First-principles data

| Compound | Symmetry | Case | Theory | Remark | Result |
|---|---|---|---|---|---|
| Sr<sub>2</sub>GaSbO<sub>6</sub> | No. 87 | - | r2SCAN | - | specific heat at 300 K 0.441 J/(g K) |
| Y<sub>2</sub>CoSi | No. 38 | - | r2SCAN | - | mean Bader charge (Y) 1.54 e; mean Bader charge (Co) -1.39 e; mean Bader charge (Si) -1.69 e |
| LaTaN3 | Cm | - | r2SCAN | - | powder d 36.0 pm/V; largest d with pump and harmonic polarised alike 67.9 pm/V; Miller ratio 0.072 pm/V |
| Ca<sub>2</sub>H<sub>3</sub>Br | No. 164 | calculated at 300 K | r2SCAN | - | frequency below which heat is carried (50%) 79 cm-1 |
| Cu<sub>4</sub>TeSe<sub>2</sub>S | No. 82 | - | r2SCAN | metallic, and in good metals electrons carry most of the heat | bulk over shear modulus 5.61; longitudinal sound speed 4.05 km/s; transverse sound speed 1.54 km/s; mean sound speed 1.74 km/s; Debye temperature 190 K; minimum lattice thermal conductivity 0.53 W/(m K) |
| KTl<sub>3</sub>Zn<sub>2</sub>F<sub>8</sub> | No. 164 | - | r2SCAN | - | field gradient Vzz (K) -4.27 ×10²¹ V/m²; field gradient's asymmetry (K) 0.00; quadrupole coupling size (K) 6.23 MHz; highest NQR line (K) 3.11 MHz; field gradient Vzz (Zn) -0.66 ×10²¹ V/m²; field gradient's asymmetry (Zn) 0.00 |
| Ra(AsF<sub>6</sub>)<sub>2</sub> | No. 1 | - | r²SCAN+rVV10 | - | electron mass within layers 0.88 m_e; electron density of states mass 0.87 m_e; effective density of conduction states at 300 K 2e+19 per cm³; distance to the next conduction band 0.74 eV; hole mass 49 m_e; hole density of states mass 34 m_e |
| BaSrMgSb<sub>2</sub> | No. 36 | - | r2SCAN | - | refractive indices for light polarised (along a) 2.984; refractive indices for light polarised (along b) 2.937; refractive indices for light polarised (along c) 2.915 |